1. Zr₂V₄Al₃N₃ (C2/c): r2SCAN meta-GGA B0 161 GPa
2. rutile MgF2 (P42/mnm), -1% biaxial strain in the (001) plane: CHGNet 0.3.0 (machine-learned potential) wavenumber of the lowest-lying optical phonon at the Brillouin zone centre (negative if imaginary) 84.55 cm-1
3. CeTiSbO₆ (P312): r2SCAN+U magnetic polarization J 0.096 T
4. Co₃Ni₇ (C2/m): GGA-PBEsol cell volume per atom 10.4 Å^3/atom